First-principles data

According to MGGAC, CsAg2CeCl6 (R3) (remark: another spin order may be lower) has a magnetic moment of 1.0 μB/formula unit. According to r2SCAN, Sr3CaRhO6 (R-3c) has a magnetic moment per formula unit of 1.00 μB.